compound & space group & functional & result \\
\hline
IrRh & No. 141 & PBEsol & volume of the conventional unit cell 110.0 Å³; number of atoms in the cell 8 \\
YAl2GaN4 & No. 65 & r2SCAN & volume of the conventional unit cell (Z = 2) 164.7 Å³; volume per atom 10.29 Å³ \\
RhAuCd4 & I422 & PBEsol & volume of the conventional unit cell (Z = 2) 234.4 Å³ \\
Mo4AlSn & No. 97 & LDA & volume of the conventional unit cell 194.5 Å³; number of formula units Z 2 \\
Ti3Fe5RuGe3 & No. 44 & PBEsol & volume of the conventional unit cell (Z = 2) 288.4 Å³; volume per atom 12.02 Å³ \\
GaBP2 & No. 156 & r2SCAN & volume of the conventional unit cell (Z = 1) 63.04 Å³ \\
TbDy & P-6m2 & r2SCAN & volume of the conventional unit cell 64.72 Å³; number of atoms in the cell 2; volume per atom 32.36 Å³ \\
RbInPH & No. 186 & PET-OMAD-S+D3(BJ) (machine-learned potential) & volume of the conventional unit cell 183.6 Å³; number of atoms in the cell 8; volume per atom 22.95 Å³ \\
Mg2ZrTiO6 & No. 12 & r2SCAN+D3(BJ)-ATM & volume of the conventional unit cell 218.1 Å³; number of formula units Z 2; volume per atom 10.91 Å³ \\
cadmium tin arsenide (CdSnAs2) & No. 156 & r2SCAN+rVV10 & volume of the conventional unit cell (Z = 1) 113.1 Å³ \\
NiCoRuAl3 & No. 99 & PET-OMat-S (machine-learned potential) & volume of the conventional unit cell 74.80 Å³; number of formula units Z 1 \\
wurtzite zinc(II) sulfide & No. 186 & PET-OMat-S+D3(BJ) (machine-learned potential) & volume of the conventional unit cell (4 atoms) 77.91 Å³; volume per atom 19.48 Å³ \\
HfNbC2 & No. 123 & PET-OMat-S (machine-learned potential) & volume of the conventional unit cell (4 atoms) 47.70 Å³ \\
Pt4Ni4Ge3Sn5 & No. 6 & PBEsol & volume of the conventional unit cell 274.5 Å³; number of formula units Z 1 \\
ordered Cs0.5Na0.5MgSb0.75As0.25 & No. 107 & PET-MAD-S 1.6 (machine-learned potential) & volume of the conventional unit cell 782.5 Å³; number of atoms in the cell 24; volume per atom 32.60 Å³ \\
BaPb3S4 & R-3m & r2SCAN & volume of the conventional unit cell (hexagonal axes, Z = 3) 677.3 Å³; volume per atom 28.22 Å³ \\
ordered ZrSb0.5P0.5 & No. 194 & r2SCAN & volume of the conventional unit cell 170.4 Å³; number of atoms in the cell 8; volume per atom 21.30 Å³ \\
CaVSi2O6 & No. 15 & r2SCAN+U & volume of the conventional unit cell 452.4 Å³; number of formula units Z 4 \\
InAlN2 & P3m1 & MACE-MPA-0+D3(BJ) (machine-learned potential) & volume of the conventional unit cell (4 atoms) 51.47 Å³ \\
VTa4TiC6 & P-3m1 & PBEsol & volume of the conventional unit cell (Z = 1) 125.2 Å³ \\
NaCaBN2 & No. 63 & r2SCAN & volume of the conventional unit cell (20 atoms) 269.2 Å³; volume per atom 13.46 Å³ \\
W3Ni3BP2 & No. 189 & r2SCAN & volume of the conventional unit cell (9 atoms) 104.3 Å³ \\
BePbCTe & I212121 & PBEsol & volume of the conventional unit cell (16 atoms) 364.7 Å³ \\
LuInF4 & No. 15 & PBEsol & volume of the conventional unit cell 429.9 Å³; number of formula units Z 4 \\